PET-OMat-S (machine-learned potential) gives Ga4Co3Mn [P4/mmm] a conventional cell volume of 98.78 Å³ and a number of formula units Z of 1.